Calculated properties

Compound & Symmetry & Method & Result \\
\hline
Ba$_{2}$MnFeO$_{5}$ & Pma2 & r2SCAN & cell volume V 255.8 Å³; number of formula units Z 2 \\
Pa$_{2}$RhSb$_{4}$ & P-4m2 & r2SCAN+rVV10 & cell volume V 173.7 Å³; number of atoms in the cell 7 \\
ordered SrZr$_{0.5}$Hf$_{0.5}$O$_{3}$ & Fm-3m & MACE-MPA-0 (machine-learned potential) & cell volume V (40 atoms) 579.4 Å³ \\
calcium pyroniobate (Ca$_{2}$Nb$_{2}$O$_{7}$) & P2$_{1}$ & r2SCAN & cell volume V 559.7 Å³; number of atoms in the cell 44; volume per atom 12.72 Å³ \\
ordered Hf$_{0.25}$Zr$_{0.5}$Ti$_{0.25}$Si & Pmm2 & r2SCAN & cell volume V (8 atoms) 138.0 Å³ \\
Ba$_{2}$TiSnO$_{6}$ & Fm-3m & mBEEF & cell volume V 540.2 Å³; number of atoms in the cell 40 \\
Ti$_{2}$CN & P4/mmm & PET-OMat-S (machine-learned potential) & cell volume V 39.52 Å³; number of atoms in the cell 4; volume per atom 9.881 Å³ \\
SrIn$_{2}$Se$_{4}$ & Cccm & vdW-DF-cx & cell volume V 824.0 Å³; number of atoms in the cell 28; volume per atom 29.43 Å³ \\
ordered Ba$_{0.5}$Ca$_{0.5}$Ti$_{0.5}$Zr$_{0.5}$O$_{3}$ & F-43m & PBE & cell volume V (40 atoms) 538.7 Å³ \\
NaGeAs & P6$_{3}$mc & revTPSS & cell volume V (Z = 2) 141.4 Å³; volume per atom 23.57 Å³ \\
Pb$_{2}$CdS$_{3}$ & Cmcm & r2SCAN & cell volume V (Z = 4) 593.9 Å³; volume per atom 24.75 Å³ \\
InAlO$_{2}$ & R-3m & r2SCAN+rVV10 & cell volume V (hexagonal axes) 139.4 Å³; number of formula units Z 3 \\
MnNiF6 & R-3 & PBEsol & cell volume V (hexagonal axes, 24 atoms) 276.8 Å³ \\
Sc$_{10}$Pt$_{9}$ & I4/m & r2SCAN & cell volume V 698.1 Å³; number of formula units Z 2 \\
Cs$_{2}$MgH$_{4}$ & I4/mmm & r2SCAN & cell volume V (Z = 2) 273.4 Å³; volume per atom 19.53 Å³ \\
Nd5ZnSe4 & I4/m & r2SCAN+rVV10 & cell volume V 532.8 Å³; number of formula units Z 2 \\
NiAu$_{2}$F$_{8}$ & C2/m & r2SCAN+rVV10 & cell volume V (Z = 2) 290.7 Å³ \\
WMo2VSe8 & P3m1 & HSE06+D3(BJ) & cell volume V (Z = 1) 226.0 Å³; volume per atom 18.83 Å³ \\
α-quartz SiO2 & P3221 & PBE & cell volume V 113.1 Å³; number of atoms in the cell 9 \\
zinc-blende InSb & F-43m & PBE+SOC & cell volume V (8 atoms) 292.6 Å³; volume per atom 36.57 Å³ \\
ferroelectric orthorhombic hafnium dioxide & - & revTPSS & cell volume V (Z = 4) 132.6 Å³ \\
Mg$_{2}$PI & P3m1 & PBE+D3(BJ) & cell volume V (Z = 1) 116.3 Å³; volume per atom 29.07 Å³ \\
Zr$_{4}$CoPd & P4/mcc & r2SCAN+rVV10 & cell volume V 228.2 Å³; number of atoms in the cell 12 \\
Mg$_{2}$ZnSnSe$_{4}$ & Pmm2 & MACE-MPA-0 (machine-learned potential) & cell volume V (Z = 1) 182.4 Å³ \\